SnBi3Sb6 in R3m by r²SCAN => smallest principal value of the plasma frequency tensor 2.51 eV, maximum plasma frequency over all directions 3.12 eV, plasma energy along the a direction 3.12 eV, ω_p (E ∥ b) 3.12 eV, unscreened plasma frequency along c 2.51 eV, rms group velocity of electrons at the Fermi energy 6.16 10⁵ m/s